Simulation summary

C15H12Cl2O2 (space group P-1) was studied in r²SCAN+rVV10, where its Cl 3p orbital occupancy per atom equals 5.1 and its band center ε_3p − E_VBM of occupied Cl states equals -3.03 eV.

AgCu(100) surface (space group P4/nmm) (thickness t = 8.5 Å) was studied in r²SCAN, where its avg. NN distance rNN equals 2.580 Å, its slab thickness d between the centres of the outermost atoms equals 7.138 Å and its minimum nearest-neighbour distance equals 2.402 Å.

Within PBEsol, Pt4Pd4Ga (space group I4/mmm) is found to have an elastic stiffness coefficient c33 of 293.4 GPa, an elastic stiffness coefficient c44 of 97.49 GPa, a ν (Hill average) of 0.372, a polycrystalline longitudinal sound velocity of 4.488 km/s, an isotropic aggregate VS of 2.028 km/s and a Debye temperature ΘD from the average sound velocity of 278.6 K.

Within r²SCAN+rVV10, C16H28Co2N2O22P4 (space group P-1) is found to have a conduction-band effective mass at 3° to the b direction of 2.8 m₀ and a CB effective mass me* at 22° from the a* direction of 10 m₀.

Within r²SCAN, Ba2Au5Si2 (space group P4/mmm) is found to have a width of the hyperbolic frequency range of 0.00 eV and an average imaginary part of the interband relative permittivity (800–2500 nm) of 20.

Within HSE06, CuAsTe (space group Pnma) is found to have a net magnetization of 0.00 μB/atom.

Within PBEsol, EuCu2Sn2 (space group C2/m) is found to have a mean distance between the europium site and the 16 closest atoms of 3.439 Å.

Within r²SCAN, Cr2Se3 (space group R-3c) is found to have an energy separation between the spin-up and spin-down valence band maxima of 0.30 eV and a spin splitting between the conduction band edges of 0.94 eV.